compound, symmetry, system, theory, activation energy for migration solely on the moving element's own sublattice [eV]
In3AlAs4, P-43m, "Al vacancy (V_Al) diffusion, ion charge: 3, path: the easiest", r2SCAN+rVV10 on a learned potential's paths, 2.69